Computed values

With LAK, we obtain for IrPt2 [P-3m1] a unit-cell volume of 46.64 Å³ and a number of atoms in the cell of 3.